Computed values

compound  symmetry  functional  result
tetragonal calcium tungsten oxide  I4_1/a  HSE06  conventional cell volume 315.8 Å³; number of formula units Z 4
monoclinic Y2FeS5  P2_1  r2SCAN+rVV10  volume of the conventional unit cell 1520 Å³; number of atoms in the cell 80
LiEr3Ir2  P-3m1  r2SCAN  cell volume V (Z = 2) 236.9 Å³; volume per atom 19.74 Å³
cubic Rb6MgCl8  Fm-3m  r2SCAN+rVV10  cell volume (Z = 4) 2116 Å³